Q: What does HSE06 with spin–orbit coupling give for electron transport in MgSn2O5 (space group Cmcm, No. 63)?
A: The S (300 K, doping 1e+18 cm⁻³) is -340 uV/K, the S (300 K, doping 1e+19 cm⁻³) is -157 uV/K and the S (300 K, doping 1e+20 cm⁻³) is -43 uV/K.

Q: What does GGA-PBEsol give for TiVWFe5Co4 (space group P1, No. 1)?
A: The DOS within ~0.4 eV of E_F is 1.249 states/eV per atom, the degree of spin polarisation around E_F is -18.67 %, the maximum local spin moment is 1.141 μB and the energy relative to the composition-weighted average of TiVWCo9 and TiVWFe9 in their R3m forms is 0.573 meV/atom.

Task: estimate the r²SCAN result for BiZrO4 (space group P-1, No. 2).
Answer: static dielectric constant 29.4

Task: estimate the r2SCAN+rVV10 result for C11H10Br2O2 (space group P-1, No. 2).
Answer: n(Br 4p) per atom summed over filled states 5.1 and mean energy of the filled bromine 4p states measured from the valence band edge -1.84 eV

Task: estimate the r2SCAN with HSE06's shift result for amorphous Al54Lu46 oxynitride with 19% N (remark: a learned potential made the glass).
Answer: calculated Tauc gap 4.445 eV and n(633 nm) 1.927

Task: estimate the r²SCAN result for Ta3W (space group Cmcm, No. 63).
Answer: L* 73, CIE a* 1, b* -1 and chroma C* 2

Task: estimate the r2SCAN+rVV10 result for C20H16FeN6O10 (space group P-1, No. 2).
Answer: hole mass along an axis tilted 7° from [10−1] 25 m0

Q: What does HSE give for Te 3d5/2 in pyrite-type magnesium ditelluride?
A: The BE relative to the VBM is 569.40 eV.

Task: estimate the GGA-PBEsol result for La2TiNbGe2 (space group P-4m2, No. 115) (under biaxial strain of +2% in the (001) plane).
Answer: softest optical mode frequency at q = 0 (negative if unstable) 73.28 cm⁻¹

Task: estimate the r2SCAN with HSE06 band edges result for a magnesium dopant on a lanthanum site (Mg_La) in rhombohedral lanthanum gallium oxide (space group R-3c, No. 167) (remark: further charges may be stable).
Answer: ε(-/+) − E_v 0.87 eV and E_c − ε(-/+) 4.60 eV

Task: estimate the r2SCAN+rVV10 result for rock-salt ZrC (space group Fm-3m).
Answer: mass per unit volume 6.59 g/cm3, E_compound − E_competing phases -70 meV/atom, cohesive energy 7.88 eV per atom and Fermi-level density of states 0.13 per eV per atom
Measurements on it find a density of 6.73 g/cm³ (cubic, 293 K) and a cohesive energy of 7.93 eV per atom (NaCl type).

Task: estimate the PBE0 result for a phosphorus dopant on a silicon site neighboring a sulfur dopant on an oxygen site (P_Si–S_O) in alpha-quartz silicon(IV) oxide (space group P3221, No. 154).
Answer: ε(+/2+) − E_v 0.45 eV

Task: estimate the r²SCAN result for Ti2VIn (space group P4/mmm, No. 123).
Answer: n(Ti 3d) per atom summed over filled states 2.9, occupied Ti 3d band center relative to the Fermi level -1.39 eV, n(V 3d) per atom summed over filled states 3.9, occupied V 3d band center relative to the Fermi level -1.36 eV, n(In 5s) per atom summed over filled states 1.2 and occupied In 5s band center relative to the Fermi level -6.11 eV

Task: estimate the r²SCAN result for La2Ga3Si (space group Fmmm, No. 69).
Answer: imaginary part of the dielectric constant due to interband transitions at 3 eV 16 and imaginary part of the dielectric constant due to interband transitions at 5 eV 8.8

Q: What does r2SCAN-L give for LaPdAl2 (space group Cmcm, No. 63) (remark: doubtful: it includes the strain energy of another functional's geometry)?
A: The ΔE_f is -0.75 eV per atom.

Q: What does r2SCAN with spin–orbit coupling give for mobile holes (h⁺) in Y3AsO7 (space group Cmcm, No. 63)?
A: The S (300 K, doping 1e+18 cm⁻³) is 566 uV/K, the S (300 K, doping 1e+19 cm⁻³) is 369 uV/K, the S (300 K, doping 1e+20 cm⁻³) is 183 uV/K and the S (300 K, doping 1e+21 cm⁻³) is 56 uV/K.